Computed values

monoclinic Sc₄TaN₅ (space group C2/m, no. 12), (312̄) surface plane; the study of adsorption in HSE06+D4 (starting from r²SCAN's structures); O adsorption energy (HSE06+D4): -1.133 eV
tetragonal Cu₂BeSiTe₄ (space group I4̄, no. 82), (100) surface plane; the study of adsorption in HSE06+D4 (starting from r²SCAN+rVV10's structures); O adsorption energy (HSE06+D4): -1.03 eV; S adsorption energy (HSE06+D4): -1.80 eV; HSE06-D4 adsorption energy of O relative to that of S: 0.767 eV